First-principles data

According to r2SCAN, Na2MnBr2Cl2 (space group Pmm2) has a unit cell volume of 369.7 Å³ and a number of formula units Z of 2.
At the LDA level, C15 Al2La shows a unit cell volume of 511.7 Å³ and a number of atoms in the cell of 24.
According to PBEsol, MgZnO2 (space group C2) has a unit-cell volume (24 atoms) of 284.6 Å³.
At the PBEsol level, Y3RhAgPdGa3 (space group P-6) shows a cell volume of 173.7 Å³, a number of formula units Z of 1 and a volume per atom of 19.30 Å³.
According to MEAM (force field), trigonal NiFe2 (space group P-3m1, no. 164) has a unit cell volume of 34.82 Å³ and a number of atoms in the cell of 3.
At the r2SCAN level, rhombohedral PdNa6Si2 (space group R-3m, no. 166) shows a unit cell volume (hexagonal axes) of 646.9 Å³ and a number of atoms in the cell of 27.
At the r2SCAN+U level, orthorhombic CaFeO5As (space group P2_12_12_1, no. 19) shows a unit cell volume of 401.9 Å³ and a number of formula units Z of 4.
According to PBEsol, Mg2Sc2Ti (space group Fmmm) has a volume of the conventional unit cell of 428.3 Å³, a number of atoms in the cell of 20 and a volume per atom of 21.41 Å³.
According to r2SCAN, MoOSe (space group P213) has a cell volume of 177.0 Å³ and a number of atoms in the cell of 12.
According to HSE06, pyrochlore La2Ti2O7 (space group Fd-3m) has a volume of the unit cell (Z = 8) of 1122 Å³ and a volume per atom of 12.75 Å³.
At the r2SCAN level, monoclinic Au3CuCo3Sc2 (space group Cm, no. 8) shows a unit cell volume (18 atoms) of 274.7 Å³.
According to r2SCAN+D3, zinc-blende HgTe has a unit cell volume of 278.6 Å³ and a number of atoms in the cell of 8.